formula & space group & theory & remark & bulk-to-shear modulus ratio & longitudinal sound velocity [km s⁻¹] & shear wave velocity [km s⁻¹] & average sound velocity [km s⁻¹] & Debye characteristic temperature [K] & lower limit of lattice thermal conductivity [W m-1 K-1] \\
\hline
LaRhAs & P-6m2 & r²SCAN & - & 3.66 & 4.32 & 1.93 & 2.18 & 231 & 0.58 \\
CaSeO$_{4}$·2H$_{2}$O & #15 & r2SCAN+rVV10 & - & 2.69 & 4.97 & 2.48 & 2.78 & 376 & 1.1 \\
La$_{2}$Ni$_{4}$AgP$_{3}$ (lanthanum nickel silver phosphide) & #115 & r²SCAN & metallic, and in good metals electrons carry most of the heat & 3.21 & 5.11 & 2.40 & 2.70 & 319 & 0.87 \\
Cr$_{3}$O$_{4}$ (chromium(II,III) oxide) & #141 & r2SCAN+U & - & 2.36 & 7.30 & 3.80 & 4.25 & 580 & 1.7 \\
CaLa$_{3}$Co$_{2}$O$_{8}$ (calcium lanthanum cobalt oxide) & #8 & r2SCAN+U & - & 2.10 & 6.03 & 3.25 & 3.63 & 457 & 1.2 \\
Ba$_{2}$AuAs (barium gold arsenide) & #160 & r2SCAN+rVV10 & - & 2.06 & 2.74 & 1.49 & 1.66 & 148 & 0.29 \\
CeNi2Al5 & Immm & r²SCAN & metallic, and in good metals electrons carry most of the heat & 1.47 & 6.26 & 3.74 & 4.14 & 483 & 1.2 \\
ZnSiO$_{3}$ (zinc metasilicate) & #61 & r²SCAN & - & 1.26 & 5.63 & 3.49 & 3.85 & 514 & 1.4 \\